Calculated properties

NiBeSi (nickel beryllium silicide) (P4/nmm, no. 129) / r2SCAN / atomic volume: 10.6 Å^3/atom